Computed values

SevenNet-0 (machine-learned potential) predicts that zinc-blende HgSe (space group F-43m, No. 216) has a unit cell volume of 246.9 Å³ and a number of atoms in the cell of 8. r2SCAN gives RuPtAl2 (space group Fm-3m) a unit cell volume of 216.8 Å³ and a number of atoms in the cell of 16. r2SCAN predicts that trigonal MnTiSb2 (space group P-3m1, No. 164) has a unit cell volume of 87.34 Å³, a number of atoms in the cell of 4 and a volume per atom of 21.83 Å³. r2SCAN predicts that BaSrS4 (space group C2) has a unit cell volume (12 atoms) of 332.0 Å³. r2SCAN+rVV10 predicts that rhombohedral Cs5SbBrCl (space group R3m, No. 160) has a unit cell volume (hexagonal axes) of 1225 Å³ and a number of atoms in the cell of 24. PBEsol predicts that Sc4As2PSe (space group P4/mmm) has a unit cell volume of 154.2 Å³, a number of formula units Z of 1 and a volume per atom of 19.28 Å³. r2SCAN predicts that tetragonal Ag2CuSiSe4 (space group I-42m, No. 121) has a unit cell volume (16 atoms) of 373.4 Å³. vdW-DF2 predicts that orthorhombic SrZnPd4 (space group Cmmm, No. 65) has a unit cell volume of 247.1 Å³, a number of formula units Z of 2 and a volume per atom of 20.59 Å³. PBE predicts that hexagonal Sc6CoSn2 (space group P-62m, No. 189) has a unit cell volume (Z = 1) of 198.5 Å³. PET-OMat-S (machine-learned potential) predicts that orthorhombic Pd2Cu7Al2Sn (space group Imm2, No. 44) has a unit cell volume of 327.3 Å³ and a number of atoms in the cell of 24. r2SCAN+rVV10 gives tetragonal YZnAsO (space group P4/nmm, No. 129) a unit cell volume of 135.8 Å³, a number of formula units Z of 2 and a volume per atom of 16.97 Å³. HSE06 predicts that scheelite-type LuVO4 (space group I41/a) has a unit cell volume of 274.9 Å³ and a number of formula units Z of 4.